Compound & Symmetry & Method & Unit-cell volume (Z = 6) [Å³] & Volume per atom [Å³] \\
\hline
TlCu(CO3)(OH) & P63/m & r2SCAN+U & 630.7 & 13.14 \\